- orthorhombic Ru$_{5}$Rh$_{7}$ (space group Cmmm): r2SCAN meta-GGA interband ε2 (0.5 eV) 293, interband ε2 (0.75 eV) 125, interband ε2 (1 eV) 79, interband ε2 (1.25 eV) 65, interband ε2 (1.5 eV) 57, interband ε2 (2 eV) 39
- tetragonal Ag$_{2}$Au (space group I4/mmm): r2SCAN meta-GGA interband ε2 (3 eV) 3.6, interband ε2 (5 eV) 4.2
- cubic NbMnRu$_{2}$ (space group Fm$\bar{3}$m): r2SCAN meta-GGA interband ε2 (0.5 eV) 55, interband ε2 (0.75 eV) 37, interband ε2 (1 eV) 28, interband ε2 (1.25 eV) 30, interband ε2 (1.5 eV) 33, interband ε2 (2 eV) 31
- cubic TiWFe$_{4}$ (space group F$\bar{4}$3m): r2SCAN meta-GGA interband ε2 (3 eV) 20, interband ε2 (5 eV) 10
- tetragonal Ba$_{2}$Mg$_{4}$Ge$_{3}$Bi (space group P$\bar{4}$m2): r2SCAN meta-GGA interband ε2 (3 eV) 19, interband ε2 (5 eV) 5.7
- rhombohedral Ca$_{4}$MgAl$_{2}$ (space group R$\bar{3}$m): r2SCAN meta-GGA interband ε2 (3 eV) 8.5, interband ε2 (5 eV) 2.6
- monoclinic Au$_{4}$GaBi$_{2}$Sb (space group P2/m): r2SCAN meta-GGA interband ε2 (0.5 eV) 165, interband ε2 (0.75 eV) 95, interband ε2 (1 eV) 51, interband ε2 (1.25 eV) 36, interband ε2 (1.5 eV) 30, interband ε2 (2 eV) 21
- monoclinic Sc$_{6}$CSe$_{5}$ (space group C2/m): r2SCAN meta-GGA interband ε2 (3 eV) 4.2, interband ε2 (5 eV) 8.9
- tetragonal TiTaNiAu (space group P4mm): r2SCAN meta-GGA interband ε2 (0.5 eV) 8.1, interband ε2 (0.75 eV) 17, interband ε2 (1 eV) 39, interband ε2 (1.25 eV) 28, interband ε2 (1.5 eV) 20, interband ε2 (2 eV) 28
- Rb2CdNpO6 (space group Fm-3m): r2SCAN meta-GGA interband ε2 (0.5 eV) 5.9, interband ε2 (0.75 eV) 6.6, interband ε2 (1 eV) 0.44, interband ε2 (1.25 eV) 0.20, interband ε2 (1.5 eV) 0.26, interband ε2 (2 eV) 0.45
- tetragonal BaPd$_{4}$Si$_{4}$ (space group I4/m): r2SCAN meta-GGA interband ε2 (3 eV) 17, interband ε2 (5 eV) 7.0
- tetragonal Zr$_{4}$In$_{2}$N (space group I4$_{1}$/amd): r2SCAN meta-GGA interband ε2 (0.5 eV) 47, interband ε2 (0.75 eV) 40, interband ε2 (1 eV) 31, interband ε2 (1.25 eV) 30, interband ε2 (1.5 eV) 24, interband ε2 (2 eV) 24
- trigonal HfCrAs$_{2}$ (space group P$\bar{3}$m1): r2SCAN meta-GGA interband ε2 (3 eV) 12, interband ε2 (5 eV) 9.4
- tetragonal Ta$_{3}$RhPt$_{2}$ (space group P4/mmm): r2SCAN meta-GGA interband ε2 (3 eV) 13, interband ε2 (5 eV) 13
- orthorhombic HfZrRh (space group Cmcm): r2SCAN meta-GGA interband ε2 (3 eV) 17, interband ε2 (5 eV) 9.4
- orthorhombic Mg$_{6}$Ag$_{5}$Bi (space group Immm): r2SCAN meta-GGA interband ε2 (3 eV) 7.4, interband ε2 (5 eV) 2.5
- Zr3Zn11 (space group Immm): r2SCAN meta-GGA interband ε2 (0.5 eV) 68, interband ε2 (0.75 eV) 46, interband ε2 (1 eV) 39, interband ε2 (1.25 eV) 32, interband ε2 (1.5 eV) 23, interband ε2 (2 eV) 17
- monoclinic ZrTi$_{5}$N$_{6}$ (space group C2/m): r2SCAN meta-GGA interband ε2 (3 eV) 2.0, interband ε2 (5 eV) 6.5
- Zr4MoAl3 (space group P4/mmm): r2SCAN meta-GGA interband ε2 (3 eV) 20, interband ε2 (5 eV) 7.1
- tetragonal La$_{2}$Rh$_{3}$PdGa$_{4}$ (space group P$\bar{4}$m2): r2SCAN meta-GGA interband ε2 (3 eV) 11, interband ε2 (5 eV) 6.0
- trigonal Ti$_{8}$Al$_{4}$CN$_{3}$ (space group P$\bar{3}$m1): r2SCAN meta-GGA interband ε2 (0.5 eV) 39, interband ε2 (0.75 eV) 28, interband ε2 (1 eV) 28, interband ε2 (1.25 eV) 25, interband ε2 (1.5 eV) 21, interband ε2 (2 eV) 15
- monoclinic Mg$_{2}$Au$_{6}$Sn (space group C2/m): r2SCAN meta-GGA interband ε2 (3 eV) 9.4, interband ε2 (5 eV) 4.5
- hexagonal La$_{2}$Ni$_{2}$I (space group P$\bar{6}$m2): r²SCAN+rVV10 interband ε2 (3 eV) 11, interband ε2 (5 eV) 6.3
- cubic Hf$_{2}$TaN$_{4}$ (space group Fd$\bar{3}$m): r2SCAN meta-GGA interband ε2 (0.5 eV) 16, interband ε2 (0.75 eV) 11, interband ε2 (1 eV) 4.6, interband ε2 (1.25 eV) 1.7, interband ε2 (1.5 eV) 2.0, interband ε2 (2 eV) 1.4
- monoclinic Ta$_{2}$Pd$_{6}$Pt (space group C2/m): r2SCAN meta-GGA interband ε2 (3 eV) 22, interband ε2 (5 eV) 8.4
- hexagonal Zr$_{5}$NiAs$_{3}$ (space group P6$_{3}$/mcm): r2SCAN meta-GGA interband ε2 (0.5 eV) 57, interband ε2 (0.75 eV) 50, interband ε2 (1 eV) 35, interband ε2 (1.25 eV) 29, interband ε2 (1.5 eV) 21, interband ε2 (2 eV) 20
- monoclinic Mg$_{2}$AgGaAl (space group P2$_{1}$/m): r2SCAN meta-GGA interband ε2 (3 eV) 14, interband ε2 (5 eV) 2.3
- Y2Ni3RuSi4 (space group P-4m2): r2SCAN meta-GGA interband ε2 (3 eV) 12, interband ε2 (5 eV) 7.9
- orthorhombic HfNiZn$_{2}$ (space group Cmcm): r2SCAN meta-GGA interband ε2 (3 eV) 14, interband ε2 (5 eV) 9.3
- HfCrIr2 (space group P4/mmm): r2SCAN meta-GGA interband ε2 (3 eV) 23, interband ε2 (5 eV) 14
- Y6Ru2Al (space group Immm): r2SCAN meta-GGA interband ε2 (3 eV) 12, interband ε2 (5 eV) 6.0
- Rh2ZrSn (space group Pmmn): r2SCAN meta-GGA interband ε2 (0.5 eV) 37, interband ε2 (0.75 eV) 26, interband ε2 (1 eV) 20, interband ε2 (1.25 eV) 15, interband ε2 (1.5 eV) 15, interband ε2 (2 eV) 20